Simulation summary

formula	space group	method	remark	result
ordered GaAs0.5Sb0.5	P3m1	r²SCAN+D3(BJ)-ATM	-	unit cell volume 101.9 Å³; number of atoms in the cell 4
Pd10MgZn	C2/m	HISS	-	unit cell volume 358.1 Å³; number of formula units Z 2; volume per atom 14.92 Å³
KSc3VP4	P-43m	DFT-LDA	-	cell volume V (9 atoms) 232.1 Å³
NaB2CN	Pmma	r²SCAN	-	conventional cell volume 104.8 Å³; number of formula units Z 2
Cd2SeTe	P3m1	GGA-PBE	-	conventional cell volume 132.3 Å³; number of formula units Z 1; volume per atom 33.06 Å³
Ta2InC	P6_3/mmc	r²SCAN	-	cell volume V (Z = 2) 124.2 Å³
hcp V	P63/mmc	r²SCAN	-	unit cell volume 27.35 Å³; number of atoms in the cell 2
IrCo2	I4/mcm	r²SCAN	doubtful	unit cell volume 162.8 Å³; number of atoms in the cell 12
Ba2YAlO5	Imma	MACE-MPA-0 (machine-learned potential)	-	conventional cell volume (Z = 4) 602.1 Å³; volume per atom 16.73 Å³
Tl3Pb2NbS6	C2/m	r²SCAN+rVV10	-	unit cell volume 607.4 Å³; number of atoms in the cell 24
Ag2HgSe4	I4_1/a	r²SCAN	-	cell volume V (28 atoms) 662.6 Å³
CuSc3O6	P-1	r²SCAN	-	volume of the unit cell 228.6 Å³; number of formula units Z 2; volume per atom 11.43 Å³
YAl2N3	Cmcm	r²SCAN	-	unit cell volume 260.1 Å³; number of atoms in the cell 24
Cs2AcScSe4	P2/m	r²SCAN+rVV10	-	unit cell volume (Z = 1) 268.5 Å³
Hg2Zn2SSe3	R3m	LDA+U	-	unit cell volume (hexagonal axes) 569.3 Å³; number of atoms in the cell 24; volume per atom 23.72 Å³
ThMn12-type YFe12	-	r²SCAN	-	unit cell volume 342.9 Å³; number of atoms in the cell 26
Sr4FeIrO8	Cmmm	r²SCAN	-	unit cell volume (28 atoms) 386.7 Å³; volume per atom 13.81 Å³
GeSi6C7	Imm2	PET-OMat-S (machine-learned potential)	-	cell volume V 299.8 Å³; number of atoms in the cell 28; volume per atom 10.71 Å³
GaAl2BAs4	P3m1	rev-vdW-DF2	-	unit cell volume 170.1 Å³; number of atoms in the cell 8
half-Heusler MgCuSb	-	r²SCAN	-	volume of the unit cell 236.7 Å³; number of formula units Z 4
AuCuSn2	P-3m1	revPBE+D3(BJ)	-	cell volume 81.06 Å³; number of formula units Z 1
3R-moly disulfide	-	vdW-DF-cx	-	unit-cell volume (hexagonal axes) 157.8 Å³; number of formula units Z 3
Ag6InSn	Fm-3m	GAM	-	volume of the conventional unit cell (Z = 4) 648.5 Å³
Ga3AlSbAs3	Pmm2	PET-OMAD-S (machine-learned potential)	-	unit cell volume 193.4 Å³; number of formula units Z 1
B2 ScAl	Pm-3m	GGA-PBE	-	cell volume 38.67 Å³; number of atoms in the cell 2; volume per atom 19.33 Å³
ScZn2	P6_3/mmc	HSE03	-	conventional cell volume (Z = 4) 205.8 Å³
HfPd2	Fddd	GGA-PBEsol	-	volume of the unit cell (Z = 8) 393.2 Å³; volume per atom 16.38 Å³
InSeS	C2/m	DFT-LDA	-	unit-cell volume 268.6 Å³; number of formula units Z 4
Mo6AlSn	Pm-3	HSE	-	cell volume V (Z = 1) 125.3 Å³
Al2AsBi	P3m1	GGA-PBE	-	unit cell volume (4 atoms) 112.3 Å³
HgZn4As3	P4/mmm	PET-OMAD-S (machine-learned potential)	-	conventional cell volume 157.2 Å³; number of atoms in the cell 8
Cu2SnBr6	C2	r²SCAN+rVV10	-	conventional cell volume (18 atoms) 482.0 Å³; volume per atom 26.78 Å³